First-principles data

GGA-PBE gives Sc1 Se2 Tl2 [No. 166] a total spin moment of 0.00 μB per formula unit.
GGA-PBEsol gives Mo2 Na1 S4 [No. 12] a total spin moment of 0.00 μB per formula unit.
PBEsol+SOC gives Al2 Fe7 [No. 164] a total spin moment of 13.96 μB per formula unit.
r2SCAN+rVV10 gives strontium disilicide [No. 164] a total spin moment of 0.00 μB per formula unit.